DFT results

| crystal | symmetry | system | theory | relative volume change [%] |
|---|---|---|---|---|
| ordered Si₀.₅Ge₀.₁Sn₀.₄ | No. 119 | at 8 GPa | HSE06 | -9.074 |
| ScMgNO | No. 123 | at 12 GPa | r²SCAN | -5.493 |
| Ga₂CuRh₄Cr | No. 123 | at 7.5 GPa | r²SCAN | -3.193 |
| MgAu2F12 | P-4m2 | at 1 GPa | r²SCAN+D3(BJ) | -3.517 |
| Al₃InAs₂Sb₂ | No. 160 | at 3 GPa | HSE06 | -4.423 |
| Pb2SnS2Te | P-3m1 | at 2 GPa | r²SCAN | -3.540 |
| chalcopyrite GaCuSe₂ | - | at 2 GPa | r²SCAN | -2.636 |